We ran r²SCAN on rhombohedral AuPd2RhMg4 (space group R-3m, No. 166) and found that its DOS at the Fermi level (SOC included) is 0.42 per eV per atom. We ran rigid-ion Morse (force field) on monoclinic Ti2ZrO6 (space group Cm, No. 8) (remark: doubtful) and found that its average volume per atom is 11.8 Å^3/atom. We ran optB88-vdW on HfTi5In6 (space group Immm) (remark: doubtful: it includes the strain energy of another functional's geometry) and found that its formation energy is -0.14 eV/atom. We ran r²SCAN on tetragonal Sn6Pd4Y (space group I-42m, No. 121) and found that its Y-4d N(EF) per eV per Y atom is 0.67, its Pd-4d N(EF) per eV per Pd atom is 0.26, its Sn-5s N(EF) per eV per Sn atom is 0.15 and its Sn-5p N(EF) per eV per Sn atom is 0.40.